Calculated properties

Ca2Cu2Ga in No. 15 was studied in DFT-r2SCAN, where its conventional cell volume equals 409.0 Å³ and its number of atoms in the cell equals 20.
Within MACE-MPA-0 (machine-learned potential), CdGeO3 in No. 167 is found to have a conventional cell volume (hexagonal axes) of 322.9 Å³ and a number of formula units Z of 6.
MgSn2S2Se in No. 71 was studied in DFT-PBEsol, where its conventional cell volume (Z = 2) equals 272.3 Å³.
Within DFT (LDA), InAl4As2Sb3 in No. 8 is found to have a conventional cell volume of 533.6 Å³ and a number of atoms in the cell of 20.